crystal & symmetry & functional & result \\
\hline
AlSb & F-43m & r2SCAN+rVV10 & volume of the conventional unit cell (8 atoms) 233.5 Å³ \\
Y5Ni2 & C2/c & r2SCAN meta-GGA & volume of the conventional unit cell 718.5 Å³; number of formula units Z 4 \\
Rh2Pt4In7Sn & Pm & PET-OMat-S (machine-learned potential) & volume of the conventional unit cell (14 atoms) 301.6 Å³ \\
B3AlP4 & Amm2 & GGA-PBEsol & volume of the conventional unit cell 219.7 Å³; number of formula units Z 2 \\
Cs2ZnCl3F2 & Amm2 & optB88-vdW & volume of the conventional unit cell (Z = 2) 417.0 Å³ \\
Cd3Hg2S3Se2 & C2 & GGA-PBEsol & volume of the conventional unit cell 525.4 Å³; number of formula units Z 2; volume per atom 26.27 Å³ \\
La3Si2 & P4/mbm & BLYP & volume of the conventional unit cell 296.4 Å³; number of formula units Z 2; volume per atom 29.64 Å³ \\
Sr2ZnCd3Ge2Si2 & C2 & r2SCAN meta-GGA & volume of the conventional unit cell 446.1 Å³; number of formula units Z 2 \\
TaSi2C3 & P3m1 & PET-MAD-S 1.6 (machine-learned potential) & volume of the conventional unit cell (Z = 2) 139.2 Å³ \\
SnGeSi2H4 & Pm & r2SCAN meta-GGA & volume of the conventional unit cell 154.6 Å³; number of atoms in the cell 8 \\
Mn4Co5 & I4/mmm & GGA-PBEsol & volume of the conventional unit cell 197.0 Å³; number of formula units Z 2 \\
Mg4Pt4Zn3In & P-43m & HSE06 hybrid DFT & volume of the conventional unit cell (12 atoms) 233.4 Å³; volume per atom 19.45 Å³ \\
TaHf2AlB8 & P6/mmm & r2SCAN meta-GGA & volume of the conventional unit cell (Z = 1) 112.3 Å³ \\
alumotantite (AlTaO4) & - & r2SCAN meta-GGA & volume of the conventional unit cell (24 atoms) 240.2 Å³ \\
P2Te2O9 & Cc & r2SCAN+rVV10 & volume of the conventional unit cell (52 atoms) 670.8 Å³ \\
Hf4InC3 & P63/mmc & PET-OMAD-S (machine-learned potential) & volume of the conventional unit cell (16 atoms) 236.5 Å³; volume per atom 14.78 Å³ \\
LiBiF4 & I41/amd & HSE06 hybrid DFT & volume of the conventional unit cell 322.4 Å³; number of formula units Z 4; volume per atom 13.43 Å³ \\
GdIrO3 & Pnma & r2SCAN meta-GGA & volume of the conventional unit cell 236.4 Å³; number of formula units Z 4 \\
Ta2AlC MAX phase & - & PET-OMat-S (machine-learned potential) & volume of the conventional unit cell 116.3 Å³; number of atoms in the cell 8 \\
zincblende AlAs & - & PET-OMAD-S (machine-learned potential) & volume of the conventional unit cell (Z = 4) 183.2 Å³ \\
1T-HfSe2 & P-3m1 & optB88-vdW & volume of the conventional unit cell 76.36 Å³; number of atoms in the cell 3 \\
V5BeB3P3 & P3m1 & r2SCAN+rVV10 & volume of the conventional unit cell 126.6 Å³; number of atoms in the cell 12 \\
AgCu2SbTe4 & I-42m & GGA-PBEsol & volume of the conventional unit cell (16 atoms) 458.6 Å³; volume per atom 28.66 Å³ \\
TiPtSi & Pnma & PET-OMat-S (machine-learned potential) & volume of the conventional unit cell 179.5 Å³; number of formula units Z 4 \\
TaAlRu4 & F-43m & MACE-MPA-0 (machine-learned potential) & volume of the conventional unit cell 365.4 Å³; number of formula units Z 4 \\
HfNb & Cmmm & GGA-PBEsol & volume of the conventional unit cell 76.66 Å³; number of formula units Z 2; volume per atom 19.16 Å³ \\
V3S2 & I4/mmm & r2SCAN+rVV10 & volume of the conventional unit cell 149.2 Å³; number of formula units Z 2 \\
CsTiO(OH)3 & R-3m & HSE06 hybrid DFT & volume of the conventional unit cell (hexagonal axes) 841.9 Å³; number of formula units Z 6 \\
Ba4TeSe3 & Pm-3m & GGA-PBE & volume of the conventional unit cell 312.3 Å³; number of atoms in the cell 8 \\
TaMo & Cmmm & MACE-MPA-0 (machine-learned potential) & volume of the conventional unit cell 67.23 Å³; number of formula units Z 2 \\
BeCd3TeSe3 & R3m & r2SCAN meta-GGA & volume of the conventional unit cell (hexagonal axes, 24 atoms) 646.7 Å³ \\
inverse perovskite LiBaH3 & - & r2SCAN meta-GGA & volume of the conventional unit cell (Z = 1) 63.95 Å³ \\